First-principles data

| Compound | Space group | Functional | Result |
|---|---|---|---|
| CuZnPtO4 | Imma | r²SCAN | volume of the unit cell 310.8 Å³; number of atoms in the cell 28 |
| monoclinic LaGe2TaO6 | #12 | MACE-MPA-0 (machine-learned potential) | cell volume V (20 atoms) 301.8 Å³ |
| orthorhombic MnRhSi | #62 | PBE | unit cell volume (12 atoms) 165.1 Å³ |
| cubic hafnium disulfide | #205 | rVV10 | cell volume V 253.3 Å³; number of formula units Z 4 |
| Cd3Hg2S3Te2 | I-4m2 | r²SCAN | unit cell volume 586.4 Å³; number of atoms in the cell 20; volume per atom 29.32 Å³ |
| cubic calcium oxide | #221 | r²SCAN | unit-cell volume (2 atoms) 24.46 Å³ |
| Tm2MgTiO6 | P21/c | r²SCAN+rVV10 | unit cell volume 216.8 Å³; number of formula units Z 2 |
| tetragonal BaPbZrHfO6 | #82 | PBEsol | conventional cell volume (20 atoms) 283.5 Å³ |